| crystal | symmetry | case | theory | remark | result |
|---|---|---|---|---|---|
| ScInGaN3 | No. 5 | neutral In monovacancy (V_{In}) (site 1 of 2), calculated in a cell of 36 atoms | OFR2 | doubtful: the moment doesn't fit the electron count, so bands are partly filled on this k-mesh | net spin moment of the cell 1.77 μB; largest spin moment on one atom 0.251 μB |
| Ag2ZnCl4 | No. 82 | substitutional Se on the Cl site (Se_{Cl}), 12.5% Se doping | HSE06 | - | net spin moment of the cell 1 μB |
| MgZnMo2O8 | No. 3 | substitutional vanadium on the Mo site (site 1 of 2), substitution level 1/4 | r2SCAN | - | net spin moment of the cell 1 μB; largest spin moment on one atom 0.241 μB |
| delafossite copper indium oxide | No. 166 | substitutional Ir on the Cu site (Ir_{Cu}), substitution level 1/13 | r2SCAN | - | net spin moment of the cell 2 μB |
| Ga4Al3N7 | No. 8 | substitutional Mn on the Al site (Mn_{Al}) (site 2 of 3), 16.7% Mn doping | PBEsol | - | net spin moment of the cell 4 μB; largest spin moment on one atom 3.117 μB |
| Cs3SO4F | No. 215 | neutral native O interstitial (O_{i}), calculated in a cell of 36 atoms | r2SCAN | - | net spin moment of the cell 2 μB |
| M-type lutetium orthotantalate | No. 15 | substitutional Fe on the Ta site (Fe_{Ta}), substitution level 1/4 | AM05 | - | net spin moment of the cell 3 μB; largest spin moment on one atom 2.229 μB |
| K2Li2ThS4 | No. 12 | substitutional Ca on the K site (Ca_{K}), substitution level 1/8 | PBEsol | doubtful: the moment doesn't fit the electron count, so bands are partly filled on this k-mesh | net spin moment of the cell 0.556 μB; largest spin moment on one atom 0.089 μB |